compound	symmetry	functional	result
Pt5InP	P4/mmm, tetragonal	r2SCAN	free-carrier plasma frequency 3.47 eV; vF,rms 6.36 ×10⁵ m/s; λ × ρ0 29.1 ×10⁻¹⁶ Ω m²; lowest plasma frequency ωp 3.24 eV; maximum Drude plasma frequency 3.90 eV; ρλ along the most favorable axis 22.3 ×10⁻¹⁶ Ω m²
LaRuIrB2	I-4m2, tetragonal	r2SCAN	main component Vzz of the EFG tensor at La -22.3 ×10²¹ V/m²; EFG asymmetry (La) 0.00; unsigned quadrupole coupling constant (QCC) of La 111 MHz; maximum lanthanum nuclear quadrupole resonance (NQR) frequency 23.8 MHz; main component Vzz of the EFG tensor at Ru 14.8 ×10²¹ V/m²; EFG asymmetry (Ru) 0.00